{"formula": "C7H6F2", "sg": "No. 14", "xc": "r2SCAN + SOC", "valence spin splitting [meV]": 0.00, "valence spin splitting coefficient α [eV Å]": 0.00, "conduction spin splitting [meV]": 0.00, "conduction spin splitting coefficient α [eV Å]": 0.00}